Simulation summary

When CdAlInTe4 (I-4) is calculated with GGA-PBE, the unit cell volume (Z = 2) is 493.0 Å³.

We ran PET-MAD-S 1.6 (machine-learned potential) on SrHfCl2 (P-3m1) and found that its unit cell volume (Z = 1) is 85.54 Å³.

When body-centered cubic metallic silver is calculated with SCC-DFTB (tight binding), the unit cell volume is 38.60 Å³ and the number of atoms in the cell is 2.

We ran r2SCAN meta-GGA on MgHg2Se3 (Cm) and found that its unit cell volume is 341.1 Å³ and its number of atoms in the cell is 12.

When SrZnGaN (P4/nmm) is calculated with PET-MAD-S 1.6 (machine-learned potential), the unit cell volume is 145.1 Å³ and the number of formula units Z is 2.

When chalcopyrite magnesium silicon arsenide is calculated with r2SCAN meta-GGA, the unit cell volume (16 atoms) is 374.2 Å³.

We ran HSE06 hybrid DFT on ZnAlAsSe (R3m) and found that its unit cell volume (hexagonal axes, 12 atoms) is 275.3 Å³.

We ran r2SCAN meta-GGA on CsCl-type SmTl and found that its unit cell volume (Z = 1) is 60.75 Å³.

We ran GGA-PBEsol on SrSbNO2 (Ima2) and found that its unit cell volume (Z = 4) is 263.2 Å³ and its volume per atom is 13.16 Å³.

We ran r2SCAN meta-GGA on YRh2Ge2 (I4/mmm) and found that its unit cell volume (Z = 2) is 174.0 Å³.

We ran HSEsol on MgWCl6 (R-3) and found that its unit cell volume (hexagonal axes, 24 atoms) is 525.3 Å³.

When Rb2ZnPdF6 (I4/m) is calculated with r2SCAN meta-GGA, the unit cell volume (Z = 2) is 315.4 Å³ and the volume per atom is 15.77 Å³.

When CsMgInAs2 (C2/m) is calculated with r2SCAN meta-GGA, the unit cell volume is 652.2 Å³ and the number of atoms in the cell is 20.

We ran r2SCAN meta-GGA on V2SiO4 (Imma) and found that its unit cell volume (Z = 8) is 565.0 Å³.

We ran PET-MAD-S 1.6 (machine-learned potential) on PbSi3C4 (Amm2) and found that its unit cell volume is 195.5 Å³, its number of formula units Z is 2 and its volume per atom is 12.22 Å³.

We ran GGA-PBE on GaBAs2 (P3m1) and found that its unit cell volume is 148.5 Å³, its number of formula units Z is 2 and its volume per atom is 18.56 Å³.

When LaAsSe (Pnma) is calculated with r2SCAN meta-GGA, the unit cell volume is 310.1 Å³ and the number of atoms in the cell is 12.

When ordered AlTe0.5Se0.5 (P-6m2) is calculated with r2SCAN+D4, the unit cell volume (8 atoms) is 226.7 Å³.

We ran GGA-PBE on Na2LiSc3S6 (P2/m) and found that its unit cell volume is 223.6 Å³, its number of formula units Z is 1 and its volume per atom is 18.64 Å³.

When BaVF4 (Cmc21) is calculated with r2SCAN+U, the unit cell volume is 371.8 Å³, the number of formula units Z is 4 and the volume per atom is 15.49 Å³.

We ran r2SCAN+rVV10 on Ca4Pt (Cmce) and found that its unit cell volume (20 atoms) is 723.2 Å³ and its volume per atom is 36.16 Å³.

When ScBN2 (P3m1) is calculated with rMS-RPBEl, the unit cell volume is 41.91 Å³ and the number of formula units Z is 1.

We ran GGA-PBEsol on CaAgF4 (I4/mcm) and found that its unit cell volume (Z = 4) is 327.7 Å³ and its volume per atom is 13.65 Å³.

When rubidium thiocyanate (Ima2) is calculated with r2SCAN+rVV10, the unit cell volume (Z = 4) is 373.0 Å³.

When In3Sb2As (I-4m2) is calculated with PET-OMAD-S (machine-learned potential), the unit cell volume is 388.8 Å³ and the number of atoms in the cell is 12.

When LaEr2In (P4/mmm) is calculated with GGA-PBEsol, the unit cell volume (Z = 1) is 119.4 Å³.

We ran r2SCAN meta-GGA on BaAg2MnO6 (P21/m) and found that its unit cell volume (Z = 2) is 334.8 Å³ and its volume per atom is 16.74 Å³.

We ran r2SCAN+SOC on Ca2IrRhN2 (Pmmm) and found that its unit cell volume (6 atoms) is 97.11 Å³.

We ran DFT-LDA on CsRbSe (P4/nmm) and found that its unit cell volume (6 atoms) is 230.5 Å³.

When CaMg2Au3 (P4/mmm) is calculated with mBEEF, the unit cell volume is 115.3 Å³ and the number of atoms in the cell is 6.

We ran r2SCAN meta-GGA on CaFe2Si4O12 (C2) (remark: not the ground state) and found that its unit cell volume is 430.8 Å³ and its number of atoms in the cell is 38.

When Zn6Hg2S6TeSe (Imm2) is calculated with r2SCAN meta-GGA, the unit cell volume (32 atoms) is 721.0 Å³ and the volume per atom is 22.53 Å³.